{"formula": "Pd2 Pt1 Sc1", "sg": "P4/mmm, tetragonal", "case": "pressurized to 15 GPa", "xc": "HISS", "average DOS within approximately ±0.2 eV of the Fermi level [states/eV per atom]": 0.387, "⟨v_F⟩ [10⁵ m/s]": 6.077}
{"formula": "Pd1 Sr1 Zn6", "sg": "P4/mmm, tetragonal", "xc": "r²SCAN", "plasma frequency [eV]": 6.13, "square root of the mean-square Fermi velocity [×10⁵ m/s]": 7.77, "resistivity–mean free path product (ρλ) [×10⁻¹⁶ Ω m²]": 10.9, "lowest plasma frequency ω_p [eV]": 5.52, "largest principal plasma frequency [eV]": 6.41, "ρ_0λ along the best axis [×10⁻¹⁶ Ω m²]": 9.78}
{"formula": "Al1 Co1 Ga1 Ir1", "sg": "P4mm, tetragonal", "xc": "r²SCAN", "on-site magnetic moment m_Co [μB]": 0.71, "on-site magnetic moment m_Ir [μB]": -0.09}
{"formula": "Al1 C1 Ho3", "sg": "Pm-3m, cubic", "xc": "r²SCAN", "mean atoms-in-molecules (AIM) basin volume for Ho [Å3]": 18.3, "mean atoms-in-molecules (AIM) basin volume for Al [Å3]": 40.8, "mean atoms-in-molecules (AIM) basin volume for C [Å3]": 17.5}
{"formula": "Ni1 Pd2 Sn8", "sg": "P-1, triclinic", "xc": "r²SCAN", "DOS at the Fermi level (SOC included) [per eV per atom]": 0.48}
{"formula": "beta-magnesium silicide(111) surface", "case": "Mg termination above Si", "xc": "r²SCAN", "outward shift δz of outer Mg atoms with respect to mid-slab [Å]": -0.20}
{"formula": "Al1 Ge1 Mn1 O5", "sg": "Pnnm, orthorhombic", "xc": "r2SCAN + spin-orbit coupling", "orbital moment μ_L of Mn for b-axis magnetisation [μB]": -0.007}
{"formula": "MgZr4O9", "sg": "C2/m", "xc": "r2SCAN + spin-orbit coupling", "valence-band spin-splitting energy [meV]": 0.00, "VB spin-splitting coefficient α [eV Å]": 0.00, "spin-orbit-induced spin splitting in the conduction band [meV]": 0.00, "spin-splitting parameter α of the conduction band [eV Å]": 0.00}
{"formula": "Mg2 Pb2 Se5 Sn1", "sg": "I4mm, tetragonal", "xc": "r²SCAN", "cell parameter a [Å]": 4.209, "unit-cell parameter c [Å]": 29.52, "calculated density [g/cc]": 6.200, "average distance from each atom to its closest neighbor [Å]": 2.758}
{"formula": "Hf2ON2", "sg": "P1", "case": "N vacancy, site 1a at 0.74 0.49 0.95", "xc": "DD-RSH-CAM", "(0/-1) defect level above the top of the valence band [eV]": 3.51, "(0/-1) defect level below the bottom of the conduction band [eV]": 0.03}
{"formula": "silica", "sg": "P1, triclinic", "xc": "GW (G₀W₀@r2SCAN)", "calculated widest gap in the density of states around E_F [eV]": 9.098, "calculated E_gap (HOMO-LUMO) [eV]": 9.098, "expt.": "SiO2 (phase not stated): band gap = 9.0 eV (indirect)"}
{"formula": "K2AcNpS4", "sg": "P2/m", "xc": "r2SCAN+rVV10", "highest spin moment in any atom-centred sphere [μB]": 3.69}
{"formula": "amorphous Si59Ge24Al17 oxide", "xc": "r2SCAN+rVV10", "remark": "a learned potential made the glass", "minimum thermal conductivity at 300 K (Cahill-Pohl model) [W/m·K]": 0.95, "Cahill–Pohl κ_min in the high-temperature limit [W/m·K]": 1.1, "v_L [km/s]": 5.23, "transverse sound velocity [km/s]": 3.15}
{"formula": "Ge1 Ir2 Mg4 Sn1", "sg": "P-6m2, hexagonal", "xc": "r²SCAN", "ε_2^inter(0.5 eV)": 6.0, "ε_2^inter(0.75 eV)": 13, "ε_2^inter(1 eV)": 14, "ε_2^inter(1.25 eV)": 17, "ε_2^inter(1.5 eV)": 12, "ε_2^inter(2 eV)": 14}
{"formula": "C4H12F4O2Se2Sn2", "sg": "P-1, triclinic", "case": "uniaxially strained by +2.4% along [100]", "xc": "HSE06+D3", "calculated direct band gap [eV]": 5.096}
{"formula": "Ge1 O4 Ti1", "sg": "Cmmm, orthorhombic", "case": "for T = 300 K", "xc": "r²SCAN", "phonon frequency below which 50% of the heat is carried [cm⁻¹]": 133, "phonon frequency below which 90% of the heat is carried [cm⁻¹]": 328}